Computed values

With rev-vdW-DF2, we obtain for trigonal Zr$_{3}$Te$_{2}$S$_{4}$ (P3m1, no. 156) a cell volume (9 atoms) of 224.3 Å³. With rev-vdW-DF2, we obtain for SnTe2 (P63mc) a cell volume (Z = 2) of 188.5 Å³. With DFT-PBEsol, we obtain for Ba2SnZrO6 (P4/mmm) a cell volume (Z = 1) of 143.3 Å³. Calculations on monoclinic Mg$_{2}$Bi$_{3}$As (C2, no. 5) with SCAN+rVV10 yield a cell volume of 359.4 Å³ and a number of atoms in the cell of 12. With DFT-PBEsol, we obtain for HfZr3S8 (Cmmm) a cell volume of 467.1 Å³ and a number of formula units Z of 2. With rVV10, we obtain for Re₂SSeTe₂ (P3m1) a cell volume of 270.4 Å³ and a number of atoms in the cell of 12. With MS2, we obtain for Ti2VB6 (P6/mmm) a cell volume (Z = 1) of 74.20 Å³ and a volume per atom of 8.244 Å³. Calculations on tetragonal calcium dioxide (I4/mmm, no. 139) with DFT-r2SCAN yield a cell volume of 71.94 Å³ and a number of formula units Z of 2.